First-principles data

When Au2 Cr1 Pd6 (space group P42/mnm, tetragonal) is calculated with r2SCAN, the net magnetization is 0.00 μB per atom.

We ran r2SCAN+U on Cr3 Cs1 F9 (space group P6/mmm, hexagonal) and found that its net magnetization is 0.77 μB per atom.

We ran r2SCAN+rVV10 on Al1 F6 Li1 Mg1 (space group P321, trigonal) and found that its net magnetization is 0.00 μB per atom.

When Bi1 Cs4 O6 Pb2 Tl1 (space group P21, monoclinic) is calculated with HSE06, the net magnetization is 0.00 μB per atom.

We ran rVV10 on Cu2RhBr6 (space group R-3) (on the lattice of Cu2RhCl6) and found that its net magnetization is 0.11 μB per atom.

We ran revPBE on hedenbergite (CaFeSi2O6) (remark: in its own antiferromagnetic order) and found that its net magnetization is 0.00 μB per atom.

When Rb3(AsF6)F (space group P4/mbm) is calculated with r2SCAN, the net magnetization is 0.00 μB per atom.

When LaBiRuAlO6 (space group R3) (at 12 GPa) is calculated with BEEF-vdW, the net magnetization is 0.10 μB per atom.

We ran PBE on Fe1 Ge2 (space group I4/mcm, tetragonal) (remark: in its own antiferromagnetic order) and found that its net magnetization is 0.00 μB per atom.

We ran r2SCAN on Cr2 O8 Pa1 Tl1 (space group C2/m, monoclinic) and found that its net magnetization is 0.17 μB per atom.

When Ag2 F8 Pd1 (space group P21/c, monoclinic) is calculated with r2SCAN, the net magnetization is 0.18 μB per atom.

We ran AM05 on K1 La2 Mn1 O5 (space group Immm, orthorhombic) (↑↑↓) and found that its net magnetization is 0.16 μB per atom.

When Co2 Ge1 Mn1 (space group Fm-3m, cubic) ((001) in-plane biaxial strain of -1.5%) is calculated with r2SCAN, the net magnetization is 1.25 μB per atom. Measurements on unstrained Co2 Ge1 Mn1 (L21, Fm-3m) find a saturation moment per atom of 1.28 μB (spontaneous magnetisation at 4.2 or 5 K).

When Cu1 Pd6 Zr1 (space group P4/mmm, tetragonal) is calculated with r2SCAN, the net magnetization is 0.00 μB per atom.

When Pd1 Pt2 Pu1 (space group P4/mmm, tetragonal) is calculated with r2SCAN, the net magnetization is 0.00 μB per atom.

We ran r2SCAN on B4 Mn2 W1 (space group Immm, orthorhombic) and found that its net magnetization is 0.60 μB per atom.